Task: estimate the r2SCAN result for Ba7In3N2 in No. 65.
Answer: nearest neighbours (Ba–N) 2.48 Å, nearest neighbours (In–In) 3.37 Å and nearest neighbours (Ba–In) 3.72 Å

Task: estimate the r2SCAN+rVV10 result for As2K2Sn in No. 72.
Answer: nearest neighbours (Sn–As) 2.63 Å and nearest neighbours (K–As) 3.34 Å

Task: estimate the r2SCAN+rVV10 result for As3Pd2Sr3 in No. 63.
Answer: nearest neighbours (As–As) 2.49 Å, nearest neighbours (Pd–As) 2.52 Å, nearest neighbours (Sr–Pd) 3.11 Å and nearest neighbours (Sr–As) 3.13 Å

Task: estimate the r2SCAN result for Ca2Ti6O11N2 in Cm.
Answer: nearest neighbours (Ti–O) 1.81 Å, nearest neighbours (Ti–N) 1.84 Å and nearest neighbours (Ca–O) 2.42 Å